At the r2SCAN level, Nb2VB6 [P6/mmm] shows a CIELAB lightness of 82, a CIELAB red-green coordinate a* of 1, a b* (CIELAB color) of 12 and a chroma (C*ab) of 12.
At the r2SCAN level, La2IrSi3 [Fmmm, orthorhombic] shows a CIELAB lightness of 75, a CIELAB red-green coordinate a* of -1, a b* (CIELAB color) of 2 and a chroma (C*ab) of 2.
According to r2SCAN, Nb9Pt4Ga [I4/mcm, tetragonal] has a CIELAB lightness of 82, a CIELAB red-green coordinate a* of 1, a b* (CIELAB color) of 2 and a chroma (C*ab) of 2.
At the r2SCAN level, Y4ScPd5 [P4/mmm] shows a CIELAB lightness of 75, a CIELAB red-green coordinate a* of 6, a b* (CIELAB color) of 19 and a chroma (C*ab) of 20.
At the r2SCAN level, CaPtZnGe2 [I-4m2] shows a CIELAB lightness of 71, a CIELAB red-green coordinate a* of 3, a b* (CIELAB color) of -7 and a chroma (C*ab) of 8.
At the r2SCAN level, Y6Ru2Al [Immm] shows a CIELAB lightness of 80, a CIELAB red-green coordinate a* of -1, a b* (CIELAB color) of -1 and a chroma (C*ab) of 1.
According to r2SCAN, La2IrCuSn4 [Amm2, orthorhombic] has a CIELAB lightness of 75, a CIELAB red-green coordinate a* of 3, a b* (CIELAB color) of 1 and a chroma (C*ab) of 3.
According to r2SCAN, WAlSi [Fdd2, orthorhombic] has a CIELAB lightness of 74, a CIELAB red-green coordinate a* of 1, a b* (CIELAB color) of 4 and a chroma (C*ab) of 4.
According to r2SCAN, Zr6PtAl2 [P-62m, hexagonal] has a CIELAB lightness of 78, a CIELAB red-green coordinate a* of 2, a b* (CIELAB color) of -4 and a chroma (C*ab) of 4.
According to r2SCAN, Sc3AgAl2 [P4/mmm] has a CIELAB lightness of 81, a CIELAB red-green coordinate a* of -2, a b* (CIELAB color) of 7 and a chroma (C*ab) of 7.
According to r2SCAN, La2Rh4Sn3Sb [P-4m2, tetragonal] has a CIELAB lightness of 74, a CIELAB red-green coordinate a* of -3, a b* (CIELAB color) of 5 and a chroma (C*ab) of 6.
At the r2SCAN level, filled skutterudite NdOs4Sb12 shows a CIELAB lightness of 74, a CIELAB red-green coordinate a* of 0.00, a b* (CIELAB color) of -4 and a chroma (C*ab) of 4.
At the r2SCAN level, Nb2MoCr [Imma, orthorhombic] shows a CIELAB lightness of 82, a CIELAB red-green coordinate a* of 0.00, a b* (CIELAB color) of 0.00 and a chroma (C*ab) of 0.00.
According to r2SCAN, Mg8Au2Ga [C2/m, monoclinic] has a CIELAB lightness of 90, a CIELAB red-green coordinate a* of 1, a b* (CIELAB color) of 2 and a chroma (C*ab) of 2.
According to r2SCAN, CaMn2Ga9 [P6/mmm, hexagonal] has a CIELAB lightness of 81, a CIELAB red-green coordinate a* of 2, a b* (CIELAB color) of -3 and a chroma (C*ab) of 4.
At the r2SCAN level, Sr3Ge4Si2 [C2/m, monoclinic] shows a CIELAB lightness of 69, a CIELAB red-green coordinate a* of 2, a b* (CIELAB color) of -7 and a chroma (C*ab) of 7.
According to r2SCAN+U, YMn7O12 [Im-3, cubic] has a CIELAB lightness of 37, a CIELAB red-green coordinate a* of -8, a b* (CIELAB color) of -9 and a chroma (C*ab) of 12.
According to r2SCAN, FeZnSb2 [P-3m1, trigonal] has a CIELAB lightness of 81, a CIELAB red-green coordinate a* of 1, a b* (CIELAB color) of 1 and a chroma (C*ab) of 1.
At the r2SCAN level, ZrIn2 [I4_1/amd, tetragonal] shows a CIELAB lightness of 79, a CIELAB red-green coordinate a* of 0.00, a b* (CIELAB color) of 0.00 and a chroma (C*ab) of 0.00.
At the r2SCAN+rVV10 level, La4SiAsTe2 [P2/m] shows a CIELAB lightness of 61, a CIELAB red-green coordinate a* of -3, a b* (CIELAB color) of -5 and a chroma (C*ab) of 6.
According to r2SCAN, Hf3C2 [Fddd, orthorhombic] has a CIELAB lightness of 72, a CIELAB red-green coordinate a* of 1, a b* (CIELAB color) of 4 and a chroma (C*ab) of 4.
At the r2SCAN level, CsCo2As2 [I4/mmm, tetragonal] shows a CIELAB lightness of 69, a CIELAB red-green coordinate a* of 8, a b* (CIELAB color) of 3 and a chroma (C*ab) of 9.
At the r2SCAN+rVV10 level, La6As3TeS2 [C2/m] shows a CIELAB lightness of 57, a CIELAB red-green coordinate a* of -9, a b* (CIELAB color) of -4 and a chroma (C*ab) of 10.
According to r2SCAN, CaAg8 [I4/mmm, tetragonal] has a CIELAB lightness of 93, a CIELAB red-green coordinate a* of 0.00, a b* (CIELAB color) of 2 and a chroma (C*ab) of 2.